Calculated properties

According to GGA-PBEsol, cementite-type trinickel carbide has a unit cell volume of 143.5 Å³, a number of atoms in the cell of 16 and a volume per atom of 8.971 Å³.
According to GGA-PBEsol, Al2Ga4PSb5 (P3m1, trigonal) has a unit cell volume (Z = 1) of 327.8 Å³ and a volume per atom of 27.32 Å³.
According to PBE+D3, FMgNZn (P-6m2, hexagonal) has a unit cell volume (Z = 1) of 48.94 Å³.
At the r²SCAN level, Nb4Se6Te2Ti (P6_3/mmc, hexagonal) shows a unit cell volume (Z = 2) of 570.4 Å³.